Simulation summary

According to v2-sregTM, Np2Se5 (P42/nmc) (remark: doubtful: the k-mesh, or the interpolation on it, may be too coarse) has a maximum local spin moment of 3.258 Bohr magnetons.
At the PBEsol level, VScAs2O8 (C2/m) shows a maximum local spin moment of 1.379 Bohr magnetons.